First-principles data

Formula; Symmetry; Functional; Conventional cell volume (136 atoms) [Å³]
C7H9N; Fdd2; r²SCAN+D3(BJ); 1222